First-principles data

Q: What does r2SCAN meta-GGA give for orthorhombic Pd3AuIn (space group Cmcm, no. 63)?
A: The mean Bader basin volume (Pd) is 16.3 Å³, the mean Bader basin volume (Au) is 19.5 Å³ and the mean Bader basin volume (In) is 15.5 Å³.